{"compound": "triclinic NaICl", "space_group": "P1, triclinic", "method": "PBEsol", "frequency of the lowest Γ-point optical mode (negative values denote imaginary frequencies) [cm-1]": 19.87, "mean electronic dielectric constant ε_∞": 3.797, "orientationally averaged refractive index in the long-wavelength limit": 1.949}
{"compound": "MnNi10", "space_group": "C2/m", "method": "PET-OMat-S (machine-learned potential)", "frequency of the lowest Γ-point optical mode (negative values denote imaginary frequencies) [cm-1]": 149.2}
{"compound": "triclinic SrCuAgSiSSe3", "space_group": "P1, triclinic", "method": "MACE-MPA-0 (machine-learned potential)", "frequency of the lowest Γ-point optical mode (negative values denote imaginary frequencies) [cm-1]": 31.64}
{"compound": "tetragonal YRh2NiB", "space_group": "P4/mmm, tetragonal", "system": "+2% uniaxial strain along [100]", "method": "r2SCAN", "frequency of the lowest Γ-point optical mode (negative values denote imaginary frequencies) [cm-1]": 64.75}
{"compound": "Au6Pd", "space_group": "P4/mmm", "method": "EAM (force field)", "frequency of the lowest Γ-point optical mode (negative values denote imaginary frequencies) [cm-1]": 53.61}
{"compound": "tetragonal GeSi3", "space_group": "I-42d, tetragonal", "system": "+3% uniaxial strain along [100]", "method": "GFN1-xTB (tight binding)", "frequency of the lowest Γ-point optical mode (negative values denote imaginary frequencies) [cm-1]": 95.51}
{"compound": "TaAu2", "space_group": "P6/mmm", "method": "MACE-MPA-0 (machine-learned potential)", "frequency of the lowest Γ-point optical mode (negative values denote imaginary frequencies) [cm-1]": 38.77}
{"compound": "trigonal Ca3Fe2PbO9", "space_group": "P-3m1, trigonal", "system": "on the lattice of Ba3Fe2PbO9", "method": "PET-OMat-S (machine-learned potential)", "frequency of the lowest Γ-point optical mode (negative values denote imaginary frequencies) [cm-1]": -168.1}
{"compound": "1T-PtSe2", "space_group": "P-3m1, trigonal", "system": "+1.5% uniaxial strain along [11-20], other dimensions held", "method": "rVV10", "frequency of the lowest Γ-point optical mode (negative values denote imaginary frequencies) [cm-1]": 146.6}
{"compound": "cubic ScPdNi4", "space_group": "F-43m, cubic", "system": "-1.5% uniaxial strain along [110]", "method": "PBEsol", "frequency of the lowest Γ-point optical mode (negative values denote imaginary frequencies) [cm-1]": 120.4}
{"compound": "BaB2SnO6", "space_group": "R-3", "method": "r2SCAN", "frequency of the lowest Γ-point optical mode (negative values denote imaginary frequencies) [cm-1]": 94.35}
{"compound": "tetragonal Li2ClI", "space_group": "I-42d, tetragonal", "system": "+3% biaxial strain in the (001) plane, other dimensions held", "method": "PBEsol", "frequency of the lowest Γ-point optical mode (negative values denote imaginary frequencies) [cm-1]": 56.47, "mean electronic dielectric constant ε_∞": 2.936, "orientationally averaged refractive index in the long-wavelength limit": 1.714, "birefringence n_∥ − n_⊥ relative to the optic axis": 0.006}
{"compound": "trigonal In4Al2P3Sb3", "space_group": "P3m1, trigonal", "method": "r2SCAN", "frequency of the lowest Γ-point optical mode (negative values denote imaginary frequencies) [cm-1]": 27.93}
{"compound": "rhombohedral Ga5Al2P3Sb4", "space_group": "R3m, rhombohedral", "system": "at 6 GPa", "method": "PET-OMAD-S+D3(BJ) (machine-learned potential)", "frequency of the lowest Γ-point optical mode (negative values denote imaginary frequencies) [cm-1]": 18.20}
{"compound": "tetragonal Ti2Rh", "space_group": "I4/mmm, tetragonal", "system": "-3.6% biaxial strain in the (001) plane", "method": "SG4", "frequency of the lowest Γ-point optical mode (negative values denote imaginary frequencies) [cm-1]": 189.0}
{"compound": "monoclinic Sr4As2ClBr", "space_group": "P2/m, monoclinic", "system": "+1% biaxial strain in the (100) plane", "method": "r2SCAN", "frequency of the lowest Γ-point optical mode (negative values denote imaginary frequencies) [cm-1]": 49.94, "mean electronic dielectric constant ε_∞": 5.031, "orientationally averaged refractive index in the long-wavelength limit": 2.243}
{"compound": "CsKPdCl4", "space_group": "Pmmm", "system": "-1.5% biaxial strain in the (001) plane", "method": "PBEsol", "frequency of the lowest Γ-point optical mode (negative values denote imaginary frequencies) [cm-1]": 56.69, "mean electronic dielectric constant ε_∞": 2.809, "orientationally averaged refractive index in the long-wavelength limit": 1.676}
{"compound": "trigonal MgHg7SSe7", "space_group": "P3m1, trigonal", "system": "on the lattice of MgCd7SSe7", "method": "PBEsol", "frequency of the lowest Γ-point optical mode (negative values denote imaginary frequencies) [cm-1]": 12.51}
{"compound": "orthorhombic Cd2Hg2SeTe3", "space_group": "Pmm2, orthorhombic", "method": "r2SCAN", "frequency of the lowest Γ-point optical mode (negative values denote imaginary frequencies) [cm-1]": 21.63, "κ_l,avg (300 K) [W m⁻¹ K⁻¹]": 0.957, "mean κ_lat of the monoisotopic crystal at T = 300 K [W m⁻¹ K⁻¹]": 0.960}
{"compound": "orthorhombic UBC", "space_group": "Cmcm, orthorhombic", "system": "+1.6% biaxial strain in the (001) plane", "method": "PBEsol", "frequency of the lowest Γ-point optical mode (negative values denote imaginary frequencies) [cm-1]": 125.8}
{"compound": "tetragonal KNa2VO4", "space_group": "I-42m, tetragonal", "method": "PBEsol", "frequency of the lowest Γ-point optical mode (negative values denote imaginary frequencies) [cm-1]": 106.3, "mean electronic dielectric constant ε_∞": 2.858, "orientationally averaged refractive index in the long-wavelength limit": 1.691, "birefringence n_∥ − n_⊥ relative to the optic axis": 0.006}
{"compound": "monoclinic P4SO6", "space_group": "P2_1/c, monoclinic", "system": "at 1 GPa", "method": "r²SCAN+D3(BJ)", "frequency of the lowest Γ-point optical mode (negative values denote imaginary frequencies) [cm-1]": 51.16}
{"compound": "rhombohedral MnS2", "space_group": "R-3m, rhombohedral", "method": "rVV10", "frequency of the lowest Γ-point optical mode (negative values denote imaginary frequencies) [cm-1]": 239.7}
{"compound": "hexagonal ScN", "space_group": "P-6m2, hexagonal", "method": "HSE06", "frequency of the lowest Γ-point optical mode (negative values denote imaginary frequencies) [cm-1]": 83.85}
{"compound": "ZrNiCuAl", "space_group": "F-43m", "method": "WC", "frequency of the lowest Γ-point optical mode (negative values denote imaginary frequencies) [cm-1]": 118.5}
{"compound": "tetragonal V2In", "space_group": "I4/mmm, tetragonal", "system": "-3% biaxial strain in the (001) plane", "method": "N12", "frequency of the lowest Γ-point optical mode (negative values denote imaginary frequencies) [cm-1]": 155.1}
{"compound": "orthorhombic SnCGeSi5", "space_group": "Pmm2, orthorhombic", "system": "+4.5% shear strain between [001] and [010]", "method": "HSE06", "frequency of the lowest Γ-point optical mode (negative values denote imaginary frequencies) [cm-1]": 72.96}
{"compound": "trigonal InGa2AlAs4", "space_group": "P3m1, trigonal", "method": "r2SCAN", "frequency of the lowest Γ-point optical mode (negative values denote imaginary frequencies) [cm-1]": 43.09, "κ_l,avg (300 K) [W m⁻¹ K⁻¹]": 21.47, "lattice thermal conductivity perpendicular to the c axis at 300 K [W m⁻¹ K⁻¹]": 24.72, "mean κ_lat of the monoisotopic crystal at T = 300 K [W m⁻¹ K⁻¹]": 21.69}
{"compound": "tetragonal SrNiRuGe2", "space_group": "I-4m2, tetragonal", "system": "+1.5% biaxial strain in the (001) plane", "method": "r2SCAN", "frequency of the lowest Γ-point optical mode (negative values denote imaginary frequencies) [cm-1]": 126.8}
{"compound": "LiFeHf2O6", "space_group": "R3", "system": "on the lattice of LiFeTi2O6", "method": "MACE-MPA-0 (machine-learned potential)", "frequency of the lowest Γ-point optical mode (negative values denote imaginary frequencies) [cm-1]": 121.4}
{"compound": "Pt3CuAl2", "space_group": "P3m1", "system": "+2.4% biaxial strain in the (0001) plane", "method": "PBEsol", "frequency of the lowest Γ-point optical mode (negative values denote imaginary frequencies) [cm-1]": 35.99}
{"compound": "La3Sn2Ga", "space_group": "P-3m1", "method": "PBEsol", "frequency of the lowest Γ-point optical mode (negative values denote imaginary frequencies) [cm-1]": 43.66}